First-principles data

| Crystal | Symmetry | Method | Calculated energy gap [eV] |
|---|---|---|---|
| NaPuSn$_2$Te$_4$ | No. 10 | hybrid DFT (HSE06) | 1.0 |